According to r²SCAN, Ti2PtAs2 (P63/mmc) has an unscreened plasma energy of the conduction electrons of 1.97 eV, a smallest principal value of unscreened ħω_p of 1.82 eV, a lowest plasmon energy ħω_pl of 7.00 eV, a solar absorptance of an opaque sample of 46 %, a fraction of daylight transmitted by a 10-nm-thick film of 26 % and a bandwidth of hyperbolic dispersion of 0.00 eV.
At the r²SCAN level, intermetallic NpFe<sub>4</sub>Al<sub>8</sub> (#139) shows an unscreened plasma energy of the conduction electrons of 2.45 eV, a lowest plasmon energy ħω_pl of 17.20 eV, a solar absorptance of an opaque sample of 44 %, a fraction of daylight transmitted by a 10-nm-thick film of 21 %, a bandwidth of hyperbolic dispersion of 0.00 eV and a mean imaginary part of the interband dielectric function from 800 to 2500 nm of 38.